Computed values

CdAlON [Pmc2_1] | derived from AMSET without the carriers' screening of phonons (r²SCAN's bands fitted to HSE06's, with spin-orbit coupling), and from the phonons' Boltzmann equation (r²SCAN) | maximum p-type thermoelectric figure of merit at 300 K (calculated κ_L) 0.0063